Simulation summary

TaSe3 (space group P21/m)
functional: r²SCAN+rVV10
resistivity × MFP, worst axis: 514 ×10⁻¹⁶ Ω m²

Y2Ni2In (space group Cmmm)
functional: r²SCAN
resistivity × MFP, worst axis: 32.8 ×10⁻¹⁶ Ω m²

SrMg8Ir4 (space group I4/mmm)
functional: r²SCAN
resistivity × MFP, worst axis: 19.0 ×10⁻¹⁶ Ω m²

MgPt6Al (space group P4/mmm)
functional: r²SCAN
resistivity × MFP, worst axis: 9.01 ×10⁻¹⁶ Ω m²

Zr2Cu2Sn (space group Cmmm)
functional: r²SCAN
resistivity × MFP, worst axis: 17.4 ×10⁻¹⁶ Ω m²

Ca3AgSn2 (space group Pnma)
functional: r²SCAN
resistivity × MFP, worst axis: 92.7 ×10⁻¹⁶ Ω m²

MgTi2Se4 (space group C2/m)
functional: r²SCAN
resistivity × MFP, worst axis: 154 ×10⁻¹⁶ Ω m²
charge-current spin polarization Pj: 100 %

La4RhAg (space group C2/c)
functional: r²SCAN
resistivity × MFP, worst axis: 29.9 ×10⁻¹⁶ Ω m²
charge-current spin polarization Pj: -6 %

Ni2RuCu (space group P4/mmm)
functional: r²SCAN
resistivity × MFP, worst axis: 12.7 ×10⁻¹⁶ Ω m²
charge-current spin polarization Pj: 3 %

FeCu4Al5 (space group P4/mmm)
functional: r²SCAN
resistivity × MFP, worst axis: 40.8 ×10⁻¹⁶ Ω m²

Ca2Mg6Zn3 (space group P-62m)
functional: r²SCAN
resistivity × MFP, worst axis: 16.7 ×10⁻¹⁶ Ω m²

Zr2Ti3Ir (space group P63/mmc)
functional: r²SCAN
resistivity × MFP, worst axis: 19.3 ×10⁻¹⁶ Ω m²

Pd5Au6Bi (space group Immm)
functional: r²SCAN
resistivity × MFP, worst axis: 20.7 ×10⁻¹⁶ Ω m²

La2Ni4GeSi3 (space group P-4m2)
functional: r²SCAN
resistivity × MFP, worst axis: 24.0 ×10⁻¹⁶ Ω m²

Mg8PtIn5 (space group I-4m2)
functional: r²SCAN
resistivity × MFP, worst axis: 20.3 ×10⁻¹⁶ Ω m²

HfTiAg (space group P4/nmm)
functional: r²SCAN
resistivity × MFP, worst axis: 26.3 ×10⁻¹⁶ Ω m²

Nb5Mo (space group Cmmm)
functional: r²SCAN
resistivity × MFP, worst axis: 6.57 ×10⁻¹⁶ Ω m²

MgInGe (space group P-62m)
functional: r²SCAN
resistivity × MFP, worst axis: 23.1 ×10⁻¹⁶ Ω m²

La3Mg3Ir2Pd (space group P-62m)
functional: r²SCAN
resistivity × MFP, worst axis: 34.7 ×10⁻¹⁶ Ω m²

V4CoRh4 (space group I4/mmm)
functional: r²SCAN
resistivity × MFP, worst axis: 15.4 ×10⁻¹⁶ Ω m²
charge-current spin polarization Pj: 24 %

BaCa2Pd (space group Cmcm)
functional: r²SCAN
resistivity × MFP, worst axis: 45.1 ×10⁻¹⁶ Ω m²

TiVIr6 (space group P4/mmm)
functional: r²SCAN
resistivity × MFP, worst axis: 12.4 ×10⁻¹⁶ Ω m²

Ba6MgPd (space group Amm2)
functional: r²SCAN
resistivity × MFP, worst axis: 115 ×10⁻¹⁶ Ω m²
charge-current spin polarization Pj: -27 %

CaRh2As2 (space group I4/mmm)
functional: r²SCAN
resistivity × MFP, worst axis: 23.9 ×10⁻¹⁶ Ω m²